First-principles data

## Ag1 Au1 Zr2 (P4mm, tetragonal)
PET-OMAD-S (machine-learned potential) results
unit cell volume: 77.25 Å³
number of formula units Z: 1